Task: estimate the r2SCAN+rVV10 result for Sr4PtSe3 (Pm-3m).
Answer: crystallographic density Dx 5.44 g cm⁻³, ΔE vs. competing phases 73 meV atom⁻¹ and cohesive energy 4.68 eV per atom